First-principles data

Q: What does PET-OMat-S (machine-learned potential) give for AuSrP in Cmcm, orthorhombic?
A: The unit cell volume is 283.5 Å³ and the number of atoms in the cell is 12.

Task: estimate the r2SCAN+rVV10 result for magnesium indium telluride in Pmn2₁, orthorhombic.
Answer: volume of the unit cell (Z = 2) 492.0 Å³ and volume per atom 35.14 Å³